[r2SCAN with spin–orbit coupling] monoclinic CuMo₂O₈Sb in C2/c, no. 15 (remark: The undoped crystal's own electrons and holes change the coefficient by 10 μV/K or more up to 10¹⁹ per cm³ at 600 K and up to 10²⁰ at 900 K, and the second set's often at heavier doping and lower temperature too. Those values, of which some even have their sign reversed, hang on the gap, and on giving electrons and holes the same relaxation time. r2SCAN usually makes a gap too narrow. HSE06 gives these bands a gap of 1.51 eV; The holes are so heavy that they may hop rather than move in bands, which the calculation assumes): thermopower S (undoped, best-conducting direction, 600 K) = -596 μV K⁻¹, thermopower S (undoped, best-conducting direction, 900 K) = -428 μV K⁻¹, Seebeck coeff. (intrinsic, 2nd most conductive direction, 600 K) = -432 μV K⁻¹, Seebeck coeff. (intrinsic, 2nd most conductive direction, 900 K) = -326 μV K⁻¹
[HSE06 with spin–orbit coupling] rhombohedral AuGaO₂ in R-3m, no. 166: thermopower S (undoped, T = 600 K) = 64 μV K⁻¹, thermopower S (undoped, T = 900 K) = 19 μV K⁻¹
[HSE06 with spin–orbit coupling] tetragonal CdHg₂S₄Zn in I-42m, no. 121: thermopower S (undoped, T = 900 K) = -502 μV K⁻¹
[HSE06 with spin–orbit coupling] triclinic Ag₂BaGeSTe₃ in P1, no. 1: undoped Seebeck coefficient along the third-best conducting direction at 300 K = -439 μV K⁻¹, undoped Seebeck coefficient along the third-best conducting direction at 600 K = -229 μV K⁻¹, undoped Seebeck coefficient along the third-best conducting direction at 900 K = -154 μV K⁻¹
[r2SCAN with spin–orbit coupling] BaAg2SiTe2Se2 in C2 (remark: The undoped crystal's own electrons and holes change the coefficient by 10 μV/K or more up to 10¹⁸ per cm³ at 600 K and up to 10¹⁹ at 900 K, and the second set's often at heavier doping and lower temperature too. Those values hang on the gap, and on giving electrons and holes the same relaxation time. r2SCAN usually makes a gap too narrow. HSE06 gives these bands a gap of 0.93 eV): thermopower S (undoped, T = 300 K) = 92 μV K⁻¹, thermopower S (undoped, T = 600 K) = 52 μV K⁻¹, thermopower S (undoped, T = 900 K) = 42 μV K⁻¹
[r2SCAN with spin–orbit coupling] RbSb2 in C2/m (remark: The undoped crystal's own electrons and holes change the coefficient by 10 μV/K or more up to 10¹⁸ per cm³ at 600 K and up to 10¹⁹ at 900 K, and the second set's often at heavier doping and lower temperature too. Those values, of which some even have their sign reversed, hang on the gap, and on giving electrons and holes the same relaxation time. r2SCAN usually makes a gap too narrow. HSE06 gives these bands a gap of 0.83 eV): thermopower S (undoped, T = 300 K) = -383 μV K⁻¹, thermopower S (undoped, T = 600 K) = -177 μV K⁻¹, thermopower S (undoped, T = 900 K) = -123 μV K⁻¹
[HSE06 with spin–orbit coupling] Sc2Ir5SiB2 in P4/mbm: thermopower S (undoped, T = 300 K) = -15 μV K⁻¹, thermopower S (undoped, T = 600 K) = -31 μV K⁻¹, thermopower S (undoped, T = 900 K) = -44 μV K⁻¹
[r2SCAN with spin–orbit coupling] MgHg2Se2S in Cmc21 (remark: The undoped crystal's own electrons and holes change the coefficient by 10 μV/K or more up to 10¹⁸ per cm³ at 900 K, and the second set's often at heavier doping and lower temperature too. Those values hang on the gap, and on giving electrons and holes the same relaxation time. r2SCAN usually makes a gap too narrow. HSE06 gives these bands a gap of 1.21 eV): intrinsic Saa(600 K) = -505 μV K⁻¹, intrinsic Saa(900 K) = -356 μV K⁻¹, b-axis Seebeck coefficient αb (undoped, T = 600 K) = -522 μV K⁻¹, b-axis Seebeck coefficient αb (undoped, T = 900 K) = -348 μV K⁻¹, intrinsic c-axis thermopower at 600 K = -557 μV K⁻¹, intrinsic c-axis thermopower at 900 K = -364 μV K⁻¹